First-principles data

Q: What does DFT (r2SCAN) give for BaGaON in No. 29?
A: The field gradient Vzz (N) is -4.04 ×10²¹ V/m², the field gradient's asymmetry (N) is 0.06, the quadrupole coupling size (N) is 2.00 MHz and the highest NQR line (N) is 1.53 MHz.